| formula | symmetry | method | result |
|---|---|---|---|
| IrFe$_2$Ba$_3$O$_9$ | P-3m1 | r2SCAN+U | size of the spin moment per iron atom with spin-orbit interaction included 3.83 μB; size of the spin moment per iridium atom with spin-orbit interaction included 1.10 μB |
| VIrIn$_7$O$_8$ | F-43m | r2SCAN | size of the spin moment per vanadium atom with spin-orbit interaction included 0.73 μB |
| NbUPbO$_6$ | P-31c | r2SCAN+U | size of the spin moment per uranium atom with spin-orbit interaction included 0.83 μB; total m$_s$ (with SOC) 0.93 μB per formula unit |
| Tl$_2$Cu$_3$AsF$_{12}$ | R-3m | r2SCAN+rVV10 | size of the spin moment per copper atom with spin-orbit interaction included 0.54 μB; total m$_s$ (with SOC) 2.00 μB per formula unit |
| PuCs$_2$I$_4$Br$_2$ | C2/m | r2SCAN+rVV10 | size of the spin moment per plutonium atom with spin-orbit interaction included 3.92 μB |
| CuUGe | P-6m2 | r2SCAN | size of the spin moment per uranium atom with spin-orbit interaction included 2.34 μB; total m$_s$ (with SOC) 2.87 μB per formula unit |
| Co$_2$ZrHf | Cmcm | r2SCAN | size of the spin moment per hafnium atom with spin-orbit interaction included 0.20 μB; size of the spin moment per zirconium atom with spin-orbit interaction included 0.21 μB; size of the spin moment per cobalt atom with spin-orbit interaction included 1.47 μB; total m$_s$ (with SOC) 1.92 μB per formula unit |
| CrSbI6 | C2 | r2SCAN+U+rVV10 | size of the spin moment per chromium atom with spin-orbit interaction included 3.20 μB; total m$_s$ (with SOC) 3.03 μB per formula unit |
| ReY$_2$Ba$_3$O$_9$ | P-3m1 | r2SCAN | size of the spin moment per rhenium atom with spin-orbit interaction included 0.40 μB; total m$_s$ (with SOC) 0.91 μB per formula unit |
| Mn$_2$Ti$_3$WP$_6$O$_{24}$ | R3 | r2SCAN+U | size of the spin moment per manganese atom with spin-orbit interaction included 4.35 μB; size of the spin moment per tungsten atom with spin-orbit interaction included 1.43 μB; total m$_s$ (with SOC) 3.96 μB per formula unit |
| Rb2OsBr5Cl | I4mm | r2SCAN+rVV10 | size of the spin moment per osmium atom with spin-orbit interaction included 1.03 μB |
| RbLiNpCl6 | P-31c | r2SCAN+rVV10 | size of the spin moment per neptunium atom with spin-orbit interaction included 2.72 μB; total m$_s$ (with SOC) 2.87 μB per formula unit |
| Rb2KNpF8 | I-4m2 | r2SCAN | size of the spin moment per neptunium atom with spin-orbit interaction included 1.68 μB; total m$_s$ (with SOC) 1.88 μB per formula unit |
| PtNi$_2$ | Pnma | r2SCAN | size of the spin moment per nickel atom with spin-orbit interaction included 0.91 μB; size of the spin moment per platinum atom with spin-orbit interaction included 0.27 μB; total m$_s$ (with SOC) 1.92 μB per formula unit |
| WGd$_2$NaO$_6$ | C2/m | r2SCAN+U | size of the spin moment per gadolinium atom with spin-orbit interaction included 6.82 μB; size of the spin moment per tungsten atom with spin-orbit interaction included 0.41 μB |
| Sn$_2$FeZr$_3$Hf$_3$ | P-62m | r2SCAN | size of the spin moment per iron atom with spin-orbit interaction included 1.64 μB; total m$_s$ (with SOC) 1.07 μB per formula unit |
| ordered Sc$_3$Hf$_{1.5}$Zr$_{0.5}$ | P2$_1$/m | r2SCAN | size of the spin moment per zirconium atom with spin-orbit interaction included 0.23 μB |
| PdPbRb$_2$F$_6$ | Fm-3m | r2SCAN | size of the spin moment per palladium atom with spin-orbit interaction included 1.36 μB |
| VPd12Sn3 | P4/mmm | r2SCAN | size of the spin moment per vanadium atom with spin-orbit interaction included 1.71 μB |
| MnCu$_2$Na$_2$Te$_4$ | C2/m | r2SCAN | size of the spin moment per manganese atom with spin-orbit interaction included 4.16 μB; total m$_s$ (with SOC) 3.87 μB per formula unit |
| Au$_5$Pd$_6$Ni | Immm | r2SCAN | size of the spin moment per nickel atom with spin-orbit interaction included 1.25 μB; total m$_s$ (with SOC) 1.82 μB per formula unit |
| Ru$_3$Bi$_7$O$_{18}$ | Cm | r2SCAN | size of the spin moment per ruthenium atom with spin-orbit interaction included 1.23 μB |
| PaAuFrTe$_3$ | Cmcm | r2SCAN+rVV10 | size of the spin moment per protactinium atom with spin-orbit interaction included 0.98 μB |
| CoHgKCl$_5$ | C2/c | r2SCAN+U+rVV10 | size of the spin moment per cobalt atom with spin-orbit interaction included 2.58 μB |
| Na2LiIrO4 | P2/m | r2SCAN | size of the spin moment per iridium atom with spin-orbit interaction included 0.73 μB |
| SnCo$_6$Sc$_{12}$ | Im-3 | r2SCAN | size of the spin moment per cobalt atom with spin-orbit interaction included 0.71 μB; total m$_s$ (with SOC) 0.60 μB per formula unit |
| Ti4NiSb2 | I4/mcm | r2SCAN | size of the spin moment per titanium atom with spin-orbit interaction included 0.50 μB |
| OsMg$_2$Na$_3$O$_6$ | C2/m | r2SCAN | size of the spin moment per osmium atom with spin-orbit interaction included 1.39 μB |
| U$_2$CrRb$_2$Se$_6$ | C2/m | r2SCAN+rVV10 | size of the spin moment per chromium atom with spin-orbit interaction included 3.18 μB; size of the spin moment per uranium atom with spin-orbit interaction included 2.14 μB; total m$_s$ (with SOC) 7.77 μB per formula unit |
| HgCuRb$_2$F$_6$ | I4/mmm | r2SCAN+U | size of the spin moment per copper atom with spin-orbit interaction included 0.78 μB |
| PaSnSe3 | P21/m | r2SCAN+rVV10 | size of the spin moment per protactinium atom with spin-orbit interaction included 0.83 μB |
| NiFeHf$_4$P$_2$ | Pm | r2SCAN | size of the spin moment per iron atom with spin-orbit interaction included 1.83 μB |